When monoclinic C2H10AlB5N2O10 (space group Pc) is calculated with r2SCAN+rVV10, the G is 22.1 GPa, the Young modulus is 56.0 GPa, the negative ratio of transverse to axial strain is 0.27, the crystal density is 1.85 g/cc, the bulk modulus B is 33.4 GPa and the universal anisotropy is 3.0.
When tetragonal K2PtCl4(111) with a rhombohedral RbNdS2(10-11) overlayer is calculated with r2SCAN+rVV10 with HSE06 band edges (remark: 4f levels left out), the valence band discontinuity ΔE_v (positive if higher in RbNdS2) is 1.24 eV and the conduction band discontinuity ΔE_c (positive if higher in RbNdS2) is 1.25 eV.
We ran r2SCAN+rVV10 on trigonal SrAg2TeSe (space group P3m1) and found that its enthalpy of formation is -0.92 eV atom⁻¹.
We ran r2SCAN with HSE06 band edges on Al on Zn's site in ZnBe2Se3 (space group Cc) (in the growth that favours it most) and found that its formation energy at the VBM for charge state +1 is -1.50 eV and its formation energy at the VBM for charge state -1 is 4.94 eV.